First-principles data

compound & symmetry & system & theory & result \\
\hline
Ta5Al & C2/m & at 6 GPa & r²SCAN & longest distance from Al to its first shell of neighbours 3.448 Å; change in volume -2.995 % \\
orthorhombic AlBNP & Pmm2, No. 25 & uniaxial [001] strain of -2.4% & r²SCAN & longest distance from Al to its first shell of neighbours 1.905 Å; mean transverse strain 0.659 % \\